When Ca<sub>2</sub>AlBiO<sub>6</sub> (No. 14) is calculated with BEEF-vdW (remark: doubtful: the result may have an error that comes from the set-up or the analysis), the theoretical maximum gap around the Fermi energy is 3.318 eV. When substitutional vanadium on the chromium site in Cu<sub>2</sub>CrSe<sub>4</sub> (No. 111) (1 in 4) is calculated with r²SCAN+rVV10, the theoretical maximum gap around the Fermi energy is 0.226 eV and the theoretical energy of the lowest unoccupied state relative to the highest occupied state is 0.000 eV. When InGa<sub>4</sub>Al<sub>3</sub>As<sub>8</sub> (No. 6) is calculated with HSE06, the theoretical maximum gap around the Fermi energy is 1.481 eV and the theoretical energy of the lowest unoccupied state relative to the highest occupied state is 1.481 eV. We ran HSE06 on BaCu2Te2 (Pnma) and found that its theoretical maximum gap around the Fermi energy is 1.295 eV and its theoretical energy of the lowest unoccupied state relative to the highest occupied state is 1.295 eV.